Computed values

| crystal | symmetry | system | method | remark | result |
|---|---|---|---|---|---|
| ZrNiP2 | P4/nmm | - | DFT (r2SCAN) | - | dNN(Ni–P) 2.26 Å; NN P–P separation 2.54 Å; dNN(Zr–P) 2.74 Å |
| Mg2AgAlTe4 | No. 121 | - | DFT (PBEsol) | - | atomic volume 31.6 A^3/atom |
| Ca3ZnAl4O10 | No. 29 | - | DFT (r2SCAN) | - | calculated minimum direct band gap 4.25 eV |
| Mn2Fe2IrPtAl2 | No. 115 | - | DFT (r2SCAN) | - | bare Drude plasma energy 2.94 eV; lowest plasmon energy 18.33 eV; solar absorptance of an opaque sample 45 %; visible light transmittance of a 10 nm film 19 %; mean imaginary part of the interband dielectric function from 800 to 2500 nm 33 |
| V11W2 | No. 166 | - | DFT (r2SCAN) | - | net spin moment 0.03 μB per atom |
| La4CuMn3O12 | No. 2 | - | r2SCAN+U | - | shear modulus μ 63.9 GPa; Young's modulus E 170 GPa; Poisson's ratio ν 0.33; density 6.81 g cm⁻³; incompressibility K 163 GPa; universal elastic anisotropy index 0.26 |
| Ag2Zn | No. 12 | - | DFT (r2SCAN) | - | shear modulus μ 23.9 GPa; Young's modulus E 66.5 GPa; Poisson's ratio ν 0.39; density 9.64 g cm⁻³; incompressibility K 103 GPa; universal elastic anisotropy index 5.1 |
| K3Ag3Sb2 | R-3m | - | HLE16 | - | electron effective mass m* 0.47 m₀ |
| C10H4Cl8N2Zn | P42nm | - | r2SCAN+rVV10 | - | band gap pressure coefficient -97.0 meV/GPa; calculated V(dE_g/dV) 1.26 eV; calculated derivative of the smallest direct gap with respect to ln V 0.78 eV; incompressibility K 13.0 GPa |
| BaAu2SiS4 | I222 | - | r2SCAN with spin–orbit coupling | - | Seebeck coefficient S (undoped, DOS scattering, 600 K) -539 μV/K; Seebeck coefficient S (undoped, DOS scattering, 900 K) -373 μV/K |
| a-Ag15Si21Te56Se8 (at.%) | - | - | r2SCAN+rVV10 | a learned potential made the glass | harmonic cV at 500 K 0.244 kJ/(kg K); harmonic cV at 600 K 0.246 kJ/(kg K) |
| Ho8Mg5Ni6 | No. 127 | - | DFT (r2SCAN) | - | atomic volume 22.0 A^3/atom |
| Fe3RhAl4 | No. 139 | - | DFT (r2SCAN) | - | maximum local magnetic moment 2.37 Bohr magnetons; magnetization 0.34 T; abs(P(EF)) 18 %; energy of the lowest non-ferromagnetic order relative to the ferromagnetic state -114 meV per magnetic atom |
| SiH | No. 164 | - | r2SCAN+rVV10 | - | formation energy from the elements 0.05 eV/atom |
| Th3PuO8 | R-3m | - | DFT (r2SCAN) | - | effective density of states for holes at room temperature 5.7e+20 cm⁻³; VB1–VB2 splitting in the spin channel of the VBM 0.12 eV; energy distance to the opposite-spin VBM 1.20 eV |
| AgInTeSe | No. 24 | hole transport | r2SCAN with spin–orbit coupling | The undoped crystal's own electrons and holes change the coefficient by 10 μV/K or more up to 10¹⁸ per cm³ at 600 K and up to 10¹⁹ at 900 K, and the second set's often at heavier doping and lower temperature too. Those values, of which some even have their sign reversed, hang on the gap, and on giving electrons and holes the same relaxation time. r2SCAN usually makes a gap too narrow. HSE06 gives these bands a gap of 0.81 eV | thermoelectric power at 600 K and a carrier density of 1e+18 cm⁻³ 257 μV/K; thermoelectric power at 600 K and a carrier density of 1e+19 cm⁻³ 385 μV/K; thermoelectric power at 600 K and a carrier density of 1e+20 cm⁻³ 207 μV/K; thermoelectric power at 600 K and a carrier density of 1e+21 cm⁻³ 84 μV/K |